When V2Ta3 (R-3m) is calculated with MACE-MPA-0 (machine-learned potential), the conventional cell volume (hexagonal axes) is 245.3 Å³, the number of formula units Z is 3 and the volume per atom is 16.36 Å³.
We ran DFT (PBEsol) on SnSi₂CGe₂ (P3m1, #156) and found that its unit cell volume (Z = 1) is 116.8 Å³ and its volume per atom is 19.46 Å³.
We ran SOGGA on In3BN4 (P-43m) and found that its unit cell volume (8 atoms) is 98.55 Å³ and its volume per atom is 12.32 Å³.
We ran r2SCAN meta-GGA on Li₂CaUSe₄ (P2/m, #10) and found that its volume of the conventional unit cell is 190.6 Å³, its number of atoms in the cell is 8 and its volume per atom is 23.83 Å³.
When Rb₂ThUS₆ (P2₁/c, #14) is calculated with r²SCAN+rVV10, the unit cell volume (Z = 2) is 578.8 Å³.
When Zn₂GaSe₃Br (P1, #1) is calculated with DFT-LDA, the cell volume V (28 atoms) is 650.7 Å³.
We ran r²SCAN+rVV10 on SiAsH (P2₁3, #198) and found that its conventional cell volume (Z = 4) is 204.0 Å³.
When Sr₂RhAu₃Sn₄ (P4̄m2, #115) is calculated with r2SCAN meta-GGA, the volume of the unit cell (Z = 1) is 244.4 Å³.
We ran r2SCAN meta-GGA on Nb₃BeC (Cmcm, #63) and found that its volume of the unit cell (20 atoms) is 275.6 Å³.
When ZnFe₃S₄ (P4̄3m, #215) is calculated with DFT-LDA (remark: not the ground state; doubtful), the unit cell volume is 114.3 Å³, the number of atoms in the cell is 8 and the volume per atom is 14.29 Å³.
When Ti₇NbN₈ (C2/m, #12) is calculated with DFT (PBEsol), the unit-cell volume (32 atoms) is 302.4 Å³.
When Sn₃SiGe₄ (P3m1, #156) is calculated with PET-MAD-S 1.6 (machine-learned potential), the unit cell volume (8 atoms) is 216.6 Å³ and the volume per atom is 27.07 Å³.
We ran EAM (force field) on CoCuAg2 (Fm-3m) and found that its unit-cell volume is 231.9 Å³ and its number of formula units Z is 4.
When K₂MgPd₃F₁₂ (C2/m, #12) is calculated with r2SCAN meta-GGA, the unit-cell volume (36 atoms) is 600.5 Å³.
We ran r2SCAN meta-GGA on RhNiSi₃Ge (Pm, #6) and found that its cell volume V (12 atoms) is 174.2 Å³ and its volume per atom is 14.51 Å³.
We ran DFT (PBEsol) on HfNb3S6 (R-3) and found that its unit cell volume (hexagonal axes) is 1220 Å³ and its number of formula units Z is 6.
When Cd₂SSe (I4₁/amd, #141) is calculated with PET-OMat-S (machine-learned potential), the cell volume V is 356.8 Å³ and the number of atoms in the cell is 16.
We ran DFT (PBE) on titanium dioxide (TiO₂) (Pnma, #62) and found that its volume of the unit cell is 204.6 Å³ and its number of formula units Z is 4.
We ran PET-MAD-S 1.6 (machine-learned potential) on Pb₂SSe (R3̄m, #166) and found that its volume of the unit cell (hexagonal axes, 12 atoms) is 337.5 Å³.
When Zn2GeSiAs4 (I-4) is calculated with HSE06 hybrid DFT, the unit cell volume is 355.5 Å³ and the number of formula units Z is 2.
We ran HSE03 on Hf₃TaIn₈ (I4/mmm, #139) and found that its unit-cell volume (Z = 2) is 552.1 Å³ and its volume per atom is 23.01 Å³.
We ran r²SCAN+rVV10 on NaCd₄SbP₂ (R3̄m, #166) and found that its volume of the conventional unit cell (hexagonal axes) is 583.2 Å³, its number of formula units Z is 3 and its volume per atom is 24.30 Å³.
When CoClF₂ (P1̄, #2) is calculated with r²SCAN+U+rVV10, the unit cell volume is 129.8 Å³ and the number of atoms in the cell is 8.
We ran r2SCAN meta-GGA on MgCrN₂ (P6₃/mmc, #194) and found that its unit-cell volume (Z = 2) is 69.36 Å³.